Calculated properties

With r2SCAN+rVV10, we obtain for RuBi4 (P4/nbm) a magnitude of CQ(Bi) of 287 MHz and a max. NQR freq. (Bi) of 46.7 MHz.